Simulation summary

WKRb2O3F3 (Fmm2) was studied in r²SCAN, where its volumetric mass density equals 4.61 g cm⁻³ and its cohesion energy equals 4.82 eV atom⁻¹.